HSEsol run on Ti4CN2 [I-4m2] finished: volume of the unit cell (14 atoms) = 148.6 Å³
DFT-r2SCAN run on SrAu2 [Imma] finished: volume of the unit cell = 296.6 Å³, number of atoms in the cell = 12, volume per atom = 24.72 Å³
DFT-r2SCAN run on Zr3Ti3Ge2As [P-62m] finished: volume of the unit cell (Z = 1) = 161.5 Å³, volume per atom = 17.95 Å³
r2SCAN+rVV10 run on Si2TeO7 [P-1] finished: volume of the unit cell = 127.8 Å³, number of formula units Z = 1, volume per atom = 12.78 Å³
DFT-r2SCAN run on Ni8Zn5Sn3 [Pm-3m] finished: volume of the unit cell (16 atoms) = 207.5 Å³
DFT (LDA) run on Zr6RuSi2 [P-62m] finished: volume of the unit cell (9 atoms) = 168.6 Å³
DFT-r2SCAN run on InYPo2 [R-3m] finished: volume of the unit cell (hexagonal axes) = 435.0 Å³, number of formula units Z = 3, volume per atom = 36.25 Å³
DFT-PBEsol run on WN [P6_3mc] finished: volume of the unit cell (16 atoms) = 160.1 Å³
PET-OMat-S (machine-learned potential) run on Li2ClBr [R-3m] finished: volume of the unit cell (hexagonal axes) = 227.4 Å³, number of formula units Z = 3
MACE-MPA-0 (machine-learned potential) run on Cd6STe5 [P3m1] finished: volume of the unit cell (12 atoms) = 420.7 Å³, volume per atom = 35.06 Å³
rev-vdW-DF2 run on NbSn2S4Se2 [P3m1] finished: volume of the unit cell = 206.7 Å³, number of formula units Z = 1, volume per atom = 22.96 Å³
r2SCAN+rVV10 run on Na2Y2NpS6 [C2/m] finished: volume of the unit cell = 537.0 Å³, number of atoms in the cell = 22, volume per atom = 24.41 Å³
DFT-PBEsol run on Ti4CrC4 [I4/m] finished: volume of the unit cell (Z = 2) = 190.1 Å³, volume per atom = 10.56 Å³
DFT-r2SCAN run on SmCuSi [P6_3/mmc] finished: volume of the unit cell = 117.4 Å³, number of formula units Z = 2, volume per atom = 19.56 Å³
PET-MAD-S 1.6 (machine-learned potential) run on LuZr4In [Cmmm] finished: volume of the unit cell (12 atoms) = 285.0 Å³
DFT-r2SCAN run on LaCoIrSn2 [P4/nmm] finished: volume of the unit cell = 210.5 Å³, number of atoms in the cell = 10